Calculated properties

r2SCAN meta-GGA run on Ti6TlSb (Pm-3) finished: total spin moment per formula unit = 0.00 μB
optB86b-vdW run on orthorhombic germanium(II) selenide finished: magnetic moment per formula unit = 0.00 μB
PBE+rVV10L run on Cd2FeClBr5 (P3m1) (remark: another spin order may be lower) finished: net magnetic moment = 4.00 μB/formula unit
DFT-LDA run on Ta4Co7Ge6 (Im-3m) (remark: another spin order may be lower) finished: net magnetic moment = 2.45 μB per formula unit
r2SCAN meta-GGA run on CrFeNi2 (I4/mmm) finished: magnetic moment per formula unit = 0.00 μB
r2SCAN meta-GGA run on thallium sesquioxide (Ia-3) finished: net moment per formula unit = 0.00 μB
r2SCAN meta-GGA run on ZrPtCu (Pnma) finished: magnetic moment = 0.00 μB per formula unit
r2SCAN meta-GGA run on RbBiGaF7 (P-1) finished: total magnetic moment = 0.00 μB per formula unit